Formula, Space group, Functional, Remark, Total magnetic moment [μB/formula unit]
LiAgTcF6 (lithium silver technetium fluoride), P-31c, DFT-r2SCAN, -, 0.00
Fe-Ni compound Fe3Ni5, I4/mmm, DFT-r2SCAN, -, 12.37
Ag2 As1 S2, C2/m, r2SCAN+rVV10, -, 0.00
YCo2As2, P4/nmm, DFT-r2SCAN, -, 0.83
TlFeH6, R-3, DFT-PBEsol, not the ground state, 1.53
Y4BiSb3 (yttrium bismuth antimonide), Pm-3m, DFT-r2SCAN, -, 0.00
NiAl2O3(O2), P21/c, r2SCAN+U, -, 0.00
CoPt2RuSi4 (cobalt platinum ruthenium silicide), Pm, DFT (LDA), -, 0.00
CsRb2FeO3 (cesium rubidium iron oxide), C2/m, DFT-r2SCAN, -, 0.00
CaSnSiO5, C2/c, DFT-r2SCAN, -, 0.00
HfMnRhIr, F-43m, DFT-r2SCAN, -, 5.0
Sc2CuS (scandium copper sulfide), Cmcm, r2SCAN+rVV10, -, 0.00
VMo2O6, P42/mnm, DFT-r2SCAN, -, 0.00
KV2O4 (potassium vanadium oxide), C2/m, DFT-r2SCAN, the magnetic order is undecided, 3.00
CsCl-type CoFe, -, DFT (LDA), -, 4.37
Br1 Cs1 F4 Tl4, Cmmm, r2SCAN+rVV10, -, 0.00
CaCu5-type lanthanum pentanickel, -, MS2, -, 1.93
Ce2Re3Si5 (cerium rhenium silicide), P4/mnc, DFT-r2SCAN, -, 0.00
IrCo2Ni2, P4/n, BEEF-vdW, another spin order may be lower, 5.27
B2 O6 U1 Yb1, R-3, r2SCAN+U, -, 2.0
Mg2 Mn2 S3 Se1, C2/m, DFT-PBEsol, -, 0.00
NiV3O8 (nickel vanadium oxide), P1, r2SCAN+U, the magnetic order is undecided, 3.0
Cd1 S1 Se1 Zn1, R3m, r2SCAN+rVV10, -, 0.00
BeZnSi2P4, I-4, r2SCAN+rVV10, -, 0.00
NiTh4N4 (nickel thorium nitride), I4/mmm, DFT-r2SCAN, -, 0.00
Sc-Rh-Pd-Sn compound ScRhPdSn2, P3m1, DFT-r2SCAN, -, 0.00
GaSn3As5 (gallium tin arsenide), P21, r2SCAN+rVV10, -, 0.00
Tm-Ni-Zn compound Tm6Ni16Zn7, Fm-3m, DFT-r2SCAN, 4f moments left out, 0.00
Ba3BiN, P63/mmc, r2SCANh, -, 0.00
Zr2Co3Sn, P63/mmc, DFT-r2SCAN, -, 0.00
B13 O6 S9, P3, r2SCAN+rVV10, -, 0.00
Cu-Au compound CuAu7, Fm-3m, DFT-r2SCAN, -, 0.00